Ag1 Mg1 P1 (F-43m, No. 216), at 300 K by r²SCAN -> frequency below which heat is carried (50%) 37 cm-1, frequency below which heat is carried (90%) 169 cm-1
RhSbAs (P21/c), holes by HSE06+SOC -> highest power factor over relaxation time (with a coefficient of at least 100 microvolt per K, 300 K) 27 ×10¹⁰ W/(m K² s)
Rb2(NH3)2C2 (C2/m, No. 12) by r²SCAN -> bulk over shear modulus 2.47, longitudinal sound speed 3.36 km/s, transverse sound speed 1.72 km/s, mean sound speed 1.93 km/s, Debye temperature 248 K, minimum lattice thermal conductivity 0.70 W/(m K)
Pt5 Se7 Te3 (Cm, No. 8), nanosheet, 1 layer by mBEEF (remark: doubtful) -> surface ionization energy 5.78 eV
F6 K2 La1 Na1 (I4/m, No. 87) by r²SCAN -> formation energy -3.49 eV per atom
Fe2Cr(PO4)3 (R-3c) by r2SCAN+U -> field gradient Vzz (P) 2.25 ×10²¹ V/m², field gradient's asymmetry (P) 0.48
Al3 Mn1 (P6_3/mmc, No. 194) by r2SCAN+rVV10 -> calculated band gap 0.00 eV [lab value: Al3 Mn1 (phase not stated): band gap = 0 eV (metallic, no gap)]
H3 N1 O6 Sr2 (P-62m, No. 189) by r²SCAN (remark: signs depend on the cell's orientation) -> electrons' part of the Pockels coefficient (r11) 0.25 pm/V